{"compound": "iron titanium iridium oxide FeTiIrO6", "space_group": "#163", "method": "r2SCAN+U", "mean Bader charge (Fe) [e]": 1.99, "mean Bader charge (Ti) [e]": 2.37, "mean Bader charge (Ir) [e]": 2.00, "mean Bader charge (O) [e]": -1.06}
{"compound": "LiMn3S4F2", "space_group": "#164", "method": "r2SCAN+rVV10", "mean Bader charge (Li) [e]": 0.89, "mean Bader charge (Mn) [e]": 1.44, "mean Bader charge (S) [e]": -0.90, "mean Bader charge (F) [e]": -0.82}
{"compound": "Pd-Al-Sn compound Pd8AlSn2", "space_group": "#71", "method": "r2SCAN", "mean Bader charge (Pd) [e]": -0.42, "mean Bader charge (Al) [e]": 1.73, "mean Bader charge (Sn) [e]": 0.82}
{"compound": "CDO-type zeolite SiO2", "space_group": "#63", "method": "r2SCAN", "mean Bader charge (Si) [e]": 3.37, "mean Bader charge (O) [e]": -1.69}
{"compound": "ScMgPdCu", "space_group": "F-43m", "method": "r2SCAN", "mean Bader charge (Sc) [e]": 1.57, "mean Bader charge (Mg) [e]": 1.55, "mean Bader charge (Pd) [e]": -1.92, "mean Bader charge (Cu) [e]": -1.20}
{"compound": "BaSc(AsO4)2", "space_group": "#12", "method": "r2SCAN", "mean Bader charge (Ba) [e]": 1.71, "mean Bader charge (Sc) [e]": 2.19, "mean Bader charge (As) [e]": 2.83, "mean Bader charge (O) [e]": -1.20}
{"compound": "Sc5Pt3", "space_group": "P4/ncc", "method": "r2SCAN", "mean Bader charge (Sc) [e]": 1.53, "mean Bader charge (Pt) [e]": -2.56}
{"compound": "TlAlGeO4", "space_group": "#159", "method": "r2SCAN", "mean Bader charge (Tl) [e]": 0.80, "mean Bader charge (Al) [e]": 2.58, "mean Bader charge (Ge) [e]": 2.53, "mean Bader charge (O) [e]": -1.48}
{"compound": "Ti4MoN4", "space_group": "I4/m", "method": "r2SCAN", "mean Bader charge (Ti) [e]": 1.69, "mean Bader charge (Mo) [e]": 0.45, "mean Bader charge (N) [e]": -1.80}
{"compound": "C22H32Cl2Cu2N6O10", "space_group": "#2", "method": "r2SCAN+rVV10", "mean Bader charge (N) [e]": -1.17, "mean Bader charge (H) [e]": 0.13, "mean Bader charge (Cu) [e]": 1.07, "mean Bader charge (C) [e]": 0.23, "mean Bader charge (O) [e]": -1.08, "mean Bader charge (Cl) [e]": 3.29}
{"compound": "half-Heusler MgCuBi", "space_group": "F-43m", "method": "r2SCAN", "mean Bader charge (Mg) [e]": 1.58, "mean Bader charge (Cu) [e]": -0.73, "mean Bader charge (Bi) [e]": -0.85}
{"compound": "Mn-Al compound MnAl2", "space_group": "#227", "method": "r2SCAN", "mean Bader charge (Mn) [e]": -1.51, "mean Bader charge (Al) [e]": 0.75}
{"compound": "indium thorium chloride In2ThCl6", "space_group": "#14", "method": "r2SCAN+rVV10", "mean Bader charge (In) [e]": 0.82, "mean Bader charge (Th) [e]": 2.60, "mean Bader charge (Cl) [e]": -0.71}
{"compound": "potassium ruthenium osmium oxide K2RuOs3O12", "space_group": "#5", "method": "r2SCAN", "mean Bader charge (K) [e]": 0.92, "mean Bader charge (Ru) [e]": 2.07, "mean Bader charge (Os) [e]": 2.59, "mean Bader charge (O) [e]": -0.97}
{"compound": "nickel bismuth antimonide NiBiSb", "space_group": "#31", "method": "r2SCAN", "mean Bader charge (Ni) [e]": -0.28, "mean Bader charge (Bi) [e]": 0.21, "mean Bader charge (Sb) [e]": 0.07}
{"compound": "La-In-Sn compound La2InSn2", "space_group": "#127", "method": "r2SCAN", "mean Bader charge (La) [e]": 1.36, "mean Bader charge (In) [e]": -0.45, "mean Bader charge (Sn) [e]": -1.13}